DFT results

| Formula | Symmetry | Case | Functional | Remark | Result | expt. |
|---|---|---|---|---|---|---|
| wurtzite AlP | P63mc | - | PBEsol | - | mean lattice thermal conductivity at 300 K 74.09 W/(m K); lattice thermal conductivity across the c axis at 300 K 74.89 W/(m K); lattice thermal conductivity along the c axis at 300 K 72.49 W/(m K); mean lattice thermal conductivity at 300 K with a single isotope of each element 74.09 W/(m K) | AlP (cubic, F-43m): thermal conductivity 92 W/(m K); AlP (zincblende, F-43m): thermal conductivity 90 W/(m K) (298 K), thermal conductivity 0.9 W/(cm K) |
| CaO | - | +1.2% biaxial strain in the (001) plane | PBEsol | - | lowest optical phonon at the zone centre (negative if imaginary) 246.5 cm⁻¹ | - |
| orthorhombic AgIO3 | Pna21 | - | PBEsol | - | formation energy -0.28 eV/atom | AgIO3 (Pca21): formation enthalpy -40.9 kcal/mol (298 K) |
| trigonal HgSe | P3221 | - | PBE | - | formation energy -0.20 eV/atom | HgSe (cubic, F-43m): formation enthalpy -59 kJ/mol, or -0.306 eV/atom |
| trigonal ScGd2C2I | P-3m1 | - | r²SCAN | - | formation energy -0.74 eV/atom | - |
| rhombohedral TiLiCl3 | R32 | - | r2SCAN+U+rVV10 | - | volume 20.4 Å³/atom | - |
| trigonal InPd2Au | P-3m1 | - | PBEsol | - | resistivity times mean free path, ρλ (in the basal plane) 9.858 10⁻¹⁶ Ω m²; resistivity times mean free path, ρλ (along c) 14.17 10⁻¹⁶ Ω m²; Poisson's ratio (Hill average) 0.397; longitudinal speed of sound in a polycrystal 3.805 km/s; transverse speed of sound in a polycrystal 1.576 km/s; elastic Debye temperature 207.7 K | - |
| TeOF2 | P212121 | - | r2SCAN+rVV10 | - | calculated band gap 4.46 eV | - |
| orthorhombic Pt3RhEu4 | Pmm2 | - | r²SCAN | - | density 11.27 g/cm³; cohesive energy 4.77 eV/atom; states at Fermi level 1.54 per eV per atom | - |
| monoclinic Pb2TlCl7 | P21/m | - | r2SCAN+rVV10 | - | formation energy -1.21 eV/atom | - |
| tetragonal LiBF4 | I-42m | - | HSE06 | - | calculated band gap 11.43 eV | - |
| orthorhombic ordered Ge0.5Si0.5O2 | Cmmm | +1.6% uniaxial strain along [100] | revPBE+D3(BJ) | - | calculated smallest direct gap 3.017 eV | - |
| triclinic (C2HN3Cl2)(Cl2) | P-1 | - | r2SCAN+D3 | - | volume 17.3 Å³/atom | - |
| layered RhLiO2 | - | temperature: 300, grain: 20 | Boltzmann equation in r2SCAN | - | mean lattice thermal conductivity at 300 K by the Boltzmann equation in r2SCAN 6.52 W/(m K); lattice thermal conductivity in its worst direction at 300 K by the Boltzmann equation in r2SCAN 2.83 W/(m K); ratio of the best direction's lattice thermal conductivity to the worst's at 300 K by the Boltzmann equation in r2SCAN 2.96; mean width of the phonons, as a share of their frequency, at 300 K by the Boltzmann equation in r2SCAN 6.1 %; share of the lattice thermal conductivity that is tunnelling between modes at 300 K by the Boltzmann equation in r2SCAN 5 %; lattice thermal conductivity in r2SCAN at 300 K in grains of 20 nm 4.3 W/(m K) | - |
| HfSiO4 | I41/amd | - | r²SCAN | - | electronic permittivity by r2SCAN 3.69 | HfSiO4 (phase not stated): electronic permittivity 3.8 |
| RbCoO2 | I-42d | transition: Néel | r2SCAN linear response, mean field | - | mean-field Néel temperature by linear response 1199 K | - |
| trigonal Au2YBaSi2 | P-3m1 | - | PBEsol | - | phonon-limited resistivity at 300 K along the best direction 56.41 μΩ cm; ratio of the highest to the lowest resistivity by direction 3.08; phonon-limited resistivity at 77 K by Ziman's formula 14.86 μΩ cm; rise of the phonon-limited resistivity with temperature at 300 K 0.35 % per K; Drude lifetime of the electrons at 300 K 5.4 fs; plasma energy in PBEsol 3.54 eV | - |
| orthorhombic BiOF | Pnma | - | r2SCAN+rVV10 | - | highest vibration at Γ, without the longitudinal shift 516 cm⁻¹; frequency of the strongest Raman line 139 cm⁻¹; scattering efficiency of the strongest Raman line above 50 cm⁻¹ 353.3 10⁻⁹ per cm and steradian; scattering efficiency of all the Raman lines above 50 cm⁻¹, longitudinal ones aside 1157.9 10⁻⁹ per cm and steradian; share of the strongest Raman line in the area of all above 50 cm⁻¹, longitudinal ones aside 31 % | - |
| trigonal AlZnAu2 | P-3m1 | - | PBE | - | density 10.77 g/cm³; energy above competing phases 105 meV/atom; cohesive energy 2.87 eV/atom; states at Fermi level 0.31 per eV per atom | - |
| tetragonal LaOCl | - | - | r2SCAN+rVV10 | - | net magnetic moment 0.00 μB/atom | - |
| triclinic Ti3Fe3Mn2O12 | P1 | - | r2SCAN+U | - | lead of parallel spins over the best other order -82 meV per magnetic atom | - |
| monoclinic BiSb(010) | P21/m | 8.9 Å film | PBE | - | surface energy 0.30 J/m2 | - |
| LiInSi2As4 | I-4 | - | HSE06 | - | calculated least direct gap 1.77 eV | - |
| trigonal La2CBr2 | P-3m1 | - | r2SCAN+rVV10 | - | exfoliation energy 13.2 meV/Å² | - |
| hexagonal CuKP | P63/mmc | - | PET-OMAD-S (machine-learned potential) | without LO-TO splitting | highest zone-center phonon frequency 333 cm-1 | - |
| monoclinic ordered Zr0.5Ti1.5CF2 | Pm | - | r2SCAN+rVV10, from the optical spectrum | - | plasma energy of the free electrons 3.69 eV | - |
| trigonal MoWCSi | P3m1 | - | PBEsol | without LO-TO splitting | highest zone-center phonon frequency 617 cm-1 | - |
| MoSSe | Cm | sheet, 5 layers | PBE+D3(BJ) | - | cleavage energy 0.56 J/m2 | - |
| tetragonal Pd2TmGe2 | I4/mmm | - | r²SCAN | 4f moments left out | net magnetic moment 0.00 μB/atom | - |
| Sc6ZnGa | P-6m2 | - | r²SCAN | - | density 3.97 g/cm³; energy above competing phases 47 meV/atom; cohesive energy 3.82 eV/atom; states at Fermi level 0.83 per eV per atom | - |
| Sc4AlN5 | I4/mmm | (110) surface, 4.4 Å film | PBEsol | - | calculated smallest direct gap 0.683 eV | - |
| tetragonal ZnPt5As | P4/mmm | - | r²SCAN | - | density 16.90 g/cm³; energy above competing phases -3 meV/atom; cohesive energy 5.03 eV/atom; states at Fermi level 0.46 per eV per atom | - |